Simulation summary

LiMnFeF₆ (P321) / r2SCAN+U / lowest Γ-point optical phonon frequency across both magnetic orders 88 1/cm / Γ-point spin-phonon shift 19 1/cm